{"compound": "melt-quenched amorphous titanium-oxygen (33.3 at.% Ti and 66.7 at.% O)", "system": "substitutional tungsten impurity at the titanium site (W_Ti), mean value for the sites sampled", "method": "DFT-HSE06", "remark": "this method missed its lab check; a learned potential made the glass", "vertical charge transition level above the VBM, charge +1 to +2 [eV]": 2.51, "+1 → +2 charge transition level below the conduction band bottom, atoms fixed in the relaxed structure of charge state +1 [eV]": 1.72, "vertical charge transition level above the VBM, charge 0 to +1 [eV]": 2.74, "0 → +1 charge transition level below the conduction band bottom, atoms fixed in the relaxed structure of charge state 0 [eV]": 1.50}
{"compound": "amorphous Al2O3", "system": "Sn on Al's site, mean over sites", "method": "DFT-HSE06", "remark": "this method missed its lab check; a learned potential made the glass", "vertical charge transition level above the VBM, charge +1 to 0 [eV]": 5.16, "+1 → 0 charge transition level below the conduction band bottom, atoms fixed in the relaxed structure of charge state +1 [eV]": 0.31, "vertical charge transition level above the VBM, charge 0 to +1 [eV]": 1.71, "0 → +1 charge transition level below the conduction band bottom, atoms fixed in the relaxed structure of charge state 0 [eV]": 3.75, "vertical charge transition level above the VBM, charge 0 to -1 [eV]": 5.03, "0 → -1 charge transition level below the conduction band bottom, atoms fixed in the relaxed structure of charge state 0 [eV]": 0.44}
{"compound": "amorphous HfO2", "system": "holes trapped by the film itself, mean over sites", "method": "DFT-HSE06", "remark": "this method missed its lab check; a learned potential made the glass", "vertical charge transition level above the VBM, charge +1 to 0 [eV]": 2.80, "+1 → 0 charge transition level below the conduction band bottom, atoms fixed in the relaxed structure of charge state +1 [eV]": 2.82}
{"compound": "melt-quenched amorphous gallium-oxygen (40 at.% Ga and 60 at.% O)", "system": "substitutional germanium impurity at the gallium site (Ge_Ga), mean value for the sites sampled", "method": "DFT-HSE06", "remark": "this method missed its lab check; a learned potential made the glass", "vertical charge transition level above the VBM, charge 0 to +1 [eV]": 1.97, "0 → +1 charge transition level below the conduction band bottom, atoms fixed in the relaxed structure of charge state 0 [eV]": 1.78, "vertical charge transition level above the VBM, charge -1 to 0 [eV]": 1.52, "-1 → 0 charge transition level below the conduction band bottom, atoms fixed in the relaxed structure of charge state -1 [eV]": 2.23}
{"compound": "melt-quenched amorphous lanthanum-oxygen (40 at.% La and 60 at.% O)", "system": "substitutional niobium impurity at the lanthanum site (Nb_La), mean value for the sites sampled", "method": "DFT-HSE06", "remark": "this method missed its lab check; a learned potential made the glass; only 1 of 6 sites gave a value", "vertical charge transition level above the VBM, charge 0 to -1 [eV]": 4.68, "0 → -1 charge transition level below the conduction band bottom, atoms fixed in the relaxed structure of charge state 0 [eV]": 0.24}
{"compound": "amorphous La2Hf2O7", "system": "O vacancy, mean over sites", "method": "DFT-HSE06", "remark": "this method missed its lab check; a learned potential made the glass", "vertical charge transition level above the VBM, charge 0 to +1 [eV]": 3.18, "0 → +1 charge transition level below the conduction band bottom, atoms fixed in the relaxed structure of charge state 0 [eV]": 2.15, "vertical charge transition level above the VBM, charge -1 to 0 [eV]": 3.72, "-1 → 0 charge transition level below the conduction band bottom, atoms fixed in the relaxed structure of charge state -1 [eV]": 1.60, "vertical charge transition level above the VBM, charge -2 to -1 [eV]": 4.23, "-2 → -1 charge transition level below the conduction band bottom, atoms fixed in the relaxed structure of charge state -2 [eV]": 1.13}